r2SCAN+U predicts that the sodium lithium chromium chloride Na₂LiCrCl₆ (R3) has an occupation n_3d per Cr atom of 4.4, a barycentre of the filled part of the Cr 3d band referenced to the valence band edge E_v of -1.91 eV, an occupation n_3p per Cl atom of 5.6 and a barycentre of the filled part of the Cl 3p band referenced to the valence band edge E_v of -1.50 eV. DFT (r2SCAN) predicts that LaPdPt2Ga2 (P-3m1) has an occupation n_5d per La atom of 2.0, an occupied La 5d band center relative to the Fermi level of -2.73 eV, an occupation n_4f per La atom of 0.2, an occupied La 4f band center relative to the Fermi level of -1.98 eV, an occupation n_4d per Pd atom of 9.3 and an occupied Pd 4d band center relative to the Fermi level of -3.16 eV. DFT (r2SCAN) gives the calcium niobium oxide Ca₂Nb₂O₇ (C2/m) an occupation n_4d per Nb atom of 2.6, a barycentre of the filled part of the Nb 4d band referenced to the valence band edge E_v of -2.75 eV, an occupation n_2p per O atom of 5.0 and a barycentre of the filled part of the O 2p band referenced to the valence band edge E_v of -1.48 eV. r2SCAN+rVV10 gives the silver gold aluminum telluride AgAuAl₂Te₄ (I4̄2m) an occupation n_4d per Ag atom of 9.9, a barycentre of the filled part of the Ag 4d band referenced to the valence band edge E_v of -4.18 eV, an occupation n_5d per Au atom of 9.8, a barycentre of the filled part of the Au 5d band referenced to the valence band edge E_v of -3.81 eV, an occupation n_3p per Al atom of 1.8 and an occupation n_5s per Te atom of 1.7. r2SCAN+U predicts that the bismuth cobalt fluoride BiCoF₅ (C2/c) has an occupation n_6s per Bi atom of 1.9, a barycentre of the filled part of the Bi 6s band referenced to the valence band edge E_v of -8.17 eV, an occupation n_6p per Bi atom of 0.9, a barycentre of the filled part of the Bi 6p band referenced to the valence band edge E_v of -5.26 eV, an occupation n_3d per Co atom of 7.1 and a barycentre of the filled part of the Co 3d band referenced to the valence band edge E_v of -2.13 eV. DFT (r2SCAN) predicts that Zr₂As₃Se (P4mm) has an occupation n_4d per Zr atom of 2.9, an occupation n_4s per As atom of 1.6, an occupied As 4s band center relative to the Fermi level of -11.31 eV, an occupation n_4p per As atom of 3.5, an occupied As 4p band center relative to the Fermi level of -3.73 eV and an occupation n_4p per Se atom of 4.5. DFT (r2SCAN) predicts that intermetallic MoNi₁₅Zn₄ (P4/mmm) has an occupation n_4d per Mo atom of 5.4, an occupied Mo 4d band center relative to the Fermi level of -3.77 eV, an occupation n_3d per Ni atom of 8.9, an occupied Ni 3d band center relative to the Fermi level of -2.00 eV, an occupation n_3d per Zn atom of 10 and an occupied Zn 3d band center relative to the Fermi level of -7.28 eV. DFT (r2SCAN) gives intermetallic FePd (Pmma) an occupation n_3d per Fe atom of 6.5, an occupied Fe 3d band center relative to the Fermi level of -3.42 eV, an occupation n_4d per Pd atom of 9.3 and an occupied Pd 4d band center relative to the Fermi level of -3.56 eV. r2SCAN+rVV10 predicts that Bi2InSe4 (R-3m) has an occupation n_6s per Bi atom of 2.0, an occupied Bi 6s band center relative to the Fermi level of -11.24 eV, an occupation n_6p per Bi atom of 2.4, an occupation n_5s per In atom of 1.3, an occupied In 5s band center relative to the Fermi level of -4.97 eV and an occupation n_5p per In atom of 1.4. DFT (r2SCAN) gives intermetallic La₃Pt₂Au₄ (C2/m) an occupation n_5d per La atom of 2.1, an occupied La 5d band center relative to the Fermi level of -3.05 eV, an occupation n_4f per La atom of 0.2, an occupied La 4f band center relative to the Fermi level of -2.61 eV, an occupation n_5d per Pt atom of 9.0 and an occupied Pt 5d band center relative to the Fermi level of -3.13 eV. DFT (r2SCAN) predicts that Ca3Rh4Sn13 (Pm-3n) has an occupation n_4d per Rh atom of 8.5, an occupied Rh 4d band center relative to the Fermi level of -2.82 eV, an occupation n_5s per Sn atom of 1.5, an occupied Sn 5s band center relative to the Fermi level of -7.22 eV, an occupation n_5p per Sn atom of 2.6 and an occupied Sn 5p band center relative to the Fermi level of -3.12 eV. r2SCAN+rVV10 predicts that C₇H₆CuN₅ (P2₁) has an occupation n_1s per H atom of 0.6 and a barycentre of the filled part of the H 1s band referenced to the valence band edge E_v of -6.92 eV. r2SCAN+U gives CuFe(PO₄)₂ (P1) an occupation n_3d per Cu atom of 9.1, an occupied Cu 3d band center relative to the Fermi level of -3.96 eV, an occupation n_3d per Fe atom of 5.6, an occupied Fe 3d band center relative to the Fermi level of -5.81 eV, an occupation n_3p per P atom of 1.0 and an occupied P 3p band center relative to the Fermi level of -5.15 eV. r2SCAN+rVV10 predicts that CaMgPBr (R3̄m) has an occupation n_3p per P atom of 5.0, a barycentre of the filled part of the P 3p band referenced to the valence band edge E_v of -1.46 eV, an occupation n_4p per Br atom of 5.7 and a barycentre of the filled part of the Br 4p band referenced to the valence band edge E_v of -2.75 eV. r2SCAN+rVV10 predicts that C₁₂H₁₄Cr₂N₂O₇ (P2₁) has an occupation n_2p per C atom of 2.9, a barycentre of the filled part of the C 2p band referenced to the valence band edge E_v of -4.70 eV, an occupation n_2p per O atom of 4.7 and a barycentre of the filled part of the O 2p band referenced to the valence band edge E_v of -1.78 eV. r2SCAN+rVV10 predicts that the yttrium bismuth sulfide Y₅Bi₃S (P6₃/mcm) has an occupation n_4d per Y atom of 2.2, an occupied Y 4d band center relative to the Fermi level of -2.41 eV, an occupation n_6s per Bi atom of 1.6, an occupied Bi 6s band center relative to the Fermi level of -11.54 eV, an occupation n_6p per Bi atom of 3.7 and an occupied Bi 6p band center relative to the Fermi level of -3.13 eV.